1. Co₄Ni₃Al₇ (P3m1): DFT-PBE unit-cell volume 179.9 Å³, number of atoms in the cell 14
2. Bi₃SbTe₆ (R3m): r²SCAN+D4 cell volume (hexagonal axes, Z = 3) 1045 Å³
3. GdV₃O₆ (C2/m): DFT-r2SCAN volume of the conventional unit cell (20 atoms) 240.8 Å³
4. Sr₂TiSnO₆ (P4/mmm): DFT-PBEsol cell volume V 126.2 Å³, number of formula units Z 1, volume per atom 12.62 Å³
5. Ra₃Tc₂O₈ (R3̄m): DFT-r2SCAN cell volume (hexagonal axes, 39 atoms) 698.1 Å³, volume per atom 17.90 Å³
6. BaRhPO₆ (P312): DFT-HSE06 cell volume V 119.4 Å³, number of formula units Z 1, volume per atom 13.27 Å³
7. Sn₂Zn₂SeTe₃ (R3̄m): DFT-r2SCAN conventional cell volume (hexagonal axes) 631.5 Å³, number of formula units Z 3, volume per atom 26.31 Å³
8. Ba₂CuMgSb₂F₁₄ (P1̄): r²SCAN+U volume of the unit cell (Z = 2) 606.4 Å³, volume per atom 15.16 Å³
9. fcc Sn: GFN1-xTB (tight binding) unit cell volume 80.64 Å³, number of atoms in the cell 4, volume per atom 20.16 Å³
10. NbZrN (P4/nmm): DFT-r2SCAN unit-cell volume (Z = 2) 89.29 Å³, volume per atom 14.88 Å³
11. ZrHfN₂ (P4/mmm): DFT-r2SCAN unit cell volume 47.08 Å³, number of formula units Z 1, volume per atom 11.77 Å³
12. MgPdAl (P6̄2m): DFT-r2SCAN cell volume V 146.2 Å³, number of atoms in the cell 9
13. Cu₁₆Mg₈Sn₇RuTe₃₂ (I4̄2m): r²SCAN+rVV10 unit cell volume 3735 Å³, number of atoms in the cell 128
14. ZrN (P6₃/mmc): DFT-r2SCAN unit cell volume (Z = 4) 96.64 Å³
15. Bi₃FeO₇ (P2₁): r²SCAN+U volume of the conventional unit cell 306.7 Å³, number of formula units Z 2, volume per atom 13.94 Å³
16. 4H-PbI2 (P63mc): optB86b-vdW unit cell volume 253.6 Å³, number of formula units Z 2
17. InAl₅As₆ (R3): DFT-PBEsol unit cell volume (hexagonal axes) 852.9 Å³, number of formula units Z 3
18. Ag₃CuAu₈ (C222): MACE-MPA-0 (machine-learned potential) conventional cell volume (24 atoms) 487.4 Å³, volume per atom 20.31 Å³
19. Hf6CuTe2 (P-62m): DFT-r2SCAN unit cell volume 185.8 Å³, number of atoms in the cell 9
20. SmNiGe (I4₁md): DFT-PBEsol volume of the unit cell 228.2 Å³, number of formula units Z 4, volume per atom 19.02 Å³
21. Ba₂Sr₄N₃H₃ (C2/m): DFT-HSE06 volume of the conventional unit cell 497.1 Å³, number of formula units Z 2
22. NaLiBaGaAlO₂N₂ (P2/m): DFT-r2SCAN volume of the conventional unit cell 230.6 Å³, number of atoms in the cell 18, volume per atom 12.81 Å³
23. MgMnCu₄Zn₂ (P4/mmm): DFT-PBEsol unit cell volume 103.0 Å³, number of formula units Z 1, volume per atom 12.87 Å³
24. NaSrSnBiO₆ (F4̄3m): MACE-MPA-0 (machine-learned potential) conventional cell volume 573.7 Å³, number of atoms in the cell 40
25. Ca₂CdZnTe₄ (I4̄): DFT-r2SCAN cell volume V 600.5 Å³, number of formula units Z 2
26. Zn2Be3Si5N10 (P1): DFT-r2SCAN volume of the unit cell (20 atoms) 182.2 Å³
27. Ca₂HFBr₂ (P4̄m2): SevenNet-0+D3(BJ) (machine-learned potential) conventional cell volume (6 atoms) 115.9 Å³
28. Sc2S3 (P21/m): vdW-DF2 cell volume V 229.7 Å³, number of formula units Z 2
29. ScAsO4 (P21/c): SevenNet-l3i5 (machine-learned potential) conventional cell volume (12 atoms) 129.0 Å³, volume per atom 10.75 Å³
30. KAg₂PS₄ (I4̄2m): WC unit cell volume 351.8 Å³, number of atoms in the cell 16
31. LiBiTe2 (R-3m): r²SCAN+D4 volume of the conventional unit cell (hexagonal axes) 353.0 Å³, number of atoms in the cell 12
32. NiSiGe (F4̄3m): optPBE-vdW conventional cell volume 179.6 Å³, number of formula units Z 4